Calculated properties

* Sn2Si3CGe4 in Imm2: vdW-DF conventional cell volume 473.8 Å³, number of formula units Z 2, volume per atom 23.69 Å³
* Na2CuPS4 in I-4: HSE06 unit cell volume 342.5 Å³, number of formula units Z 2, volume per atom 21.41 Å³